| Compound | Space group | Functional | Volume of the conventional unit cell (hexagonal axes) [Å³] | Number of atoms in the cell |
|---|---|---|---|---|
| OsW$_{2}$C | R$\bar{3}$m | PBEsol | 154.1 | 12 |